Simulation summary

Q: What does PBEsol give for ScMnCo2C (P4/mmm)?
A: The cell volume V is 54.54 Å³, the number of formula units Z is 1 and the volume per atom is 10.91 Å³.

Task: estimate the r2SCAN result for brookite TiO2 (Pbca).
Answer: unit cell volume 257.4 Å³ and number of atoms in the cell 24

Task: estimate the PET-OMAD-S (machine-learned potential) result for Al.
Answer: unit cell volume 64.72 Å³ and number of atoms in the cell 4

Q: What does r2SCAN+rVV10 give for BaAg2SiSTe3 (Cm)?
A: The cell volume V (Z = 2) is 471.2 Å³.